Computed values

Compound  Space group  Case  experiment  Theory  Remark  Result
Na-Li-In compound NaLiIn  I-4  -  -  r²SCAN  -  volume 26.2 Å³/atom
cubic TiC  -  shear strain of +1.12% between the [110] and [001] directions  -  PBEsol  -  lowest optical-branch frequency at the BZ center (negative for an imaginary mode) 534.1 cm-1; electron-phonon mass enhancement parameter λ 0.193; mean free path of electrons at room temperature 22.20 nm
tetragonal LaC2  I4/mmm  biaxially strained by -1% in the (001) plane  unstrained LaC2 (tI6 (CaC2 type), I4/mmm): band gap 0 eV (a metal, no gap)  rev-vdW-DF2  -  calculated electronic band gap 0.00 eV
CaC2  I4/mmm  at 5 GPa  -  HSE06@PBE  -  calculated direct band gap 3.435 eV
WPo3O9  R-3  -  -  an optimally tuned hybrid with spin-orbit coupling  -  calculated electronic band gap 3.91 eV
Cs2MnI4  I-42m  -  -  r²SCAN+U+rVV10  the magnetic order is undecided  largest site-resolved magnetic moment 4.54 Bohr magnetons; magnetization 0.18 T; ferromagnetic stabilization energy relative to the lowest competing magnetic order 0.0 meV per magnetic atom
cesium silver iodide (Cs2AgI5)  Pm  -  -  r²SCAN+rVV10 with independent particles and HSE06's gap, where absorption reaches 1 per μm  by direct transitions alone, 0.11 eV above the indirect gap  E(α = 1 μm⁻¹) 1.96 eV
lead fluoride (PbF2)  Fm-3m  pressurized to 15 GPa  PbF2 (cubic, Fm-3m) at ambient pressure: band gap 5.0 eV  PBE  -  calculated direct band gap 4.393 eV
Cr2O3  R-3c  double counting: following, kelvin: 600  -  PBEsol+DMFT at 600 K  -  relative spectral weight of the magnetic ions at the poorer edge of that gap 82 %
ordered InTe0.25Se0.625S0.125  Pm  2D slab, layer number N = 1  -  PBE+D3(BJ)  -  cleaving energy 0.30 J m-2
beryllium titanium nitride (BeTi3N4)  R3m  -  -  the learned potential PET-MAD, at its own relaxed structure and not DFT's  -  equilibrium volume predicted by a machine-learned interatomic potential 9.20 Å³/atom; MLIP formation energy (MLIP-relaxed structures) -1.700 eV atom⁻¹; ΔE_MLIP vs. competing phases (all phases MLIP-relaxed) 26 meV per atom
GeSi3  P3m1  -1.5% uniaxial strain along [0001], other dimensions held  -  GFN1-xTB (tight binding)  -  calculated electronic band gap 0.34 eV
zirconium niobium phosphide (ZrNbP)  P-62m  -  -  r²SCAN  -  formation energy from the elements -1.07 eV atom⁻¹
In-Au-Cu-Sn compound InAuCuSn  P3m1  -  -  PET-MAD-S 1.6 (machine-learned potential)  -  lowest optical-branch frequency at the BZ center (negative for an imaginary mode) 76.75 cm-1
Tl2ZrB2O6  P63  -  -  r²SCAN+rVV10  -  crystal density 6.19 g cm⁻³; energy relative to the most stable decomposition products 11 meV per atom; cohesive energy per atom 6.14 eV atom⁻¹
scandium iridium arsenide (ScIrAs)  P4/nmm  -  -  r²SCAN+rVV10  -  crystal density 9.69 g cm⁻³; cohesive energy per atom 5.97 eV atom⁻¹; density of states at the Fermi level 0.51 per eV per atom